Computed values

When Y2In (space group P63/mmc, No. 194) is calculated with revTPSS, the total magnetic moment per formula unit is 0.00 μ_B.

When Hg4SiTe6 (space group P213, No. 198) is calculated with r²SCAN+rVV10, the total magnetic moment per formula unit is 0.00 μ_B.